DFT results

## Na6CdSe4 [P63mc]
HSEsol results
total magnetization: 0.00 μB per formula unit

## Co-talc (Co3H2O12Si4) [No. 2]
r²SCAN+U+rVV10 results
remark: the magnetic order is undecided
total magnetization per formula unit: 9.00 μ_B

## MgPd6SnB [F-43m]
r2SCAN results
total magnetic moment: 0.00 μB per formula unit

## CaPtSn [No. 216]
PBE results
net magnetic moment: 0.00 μB per formula unit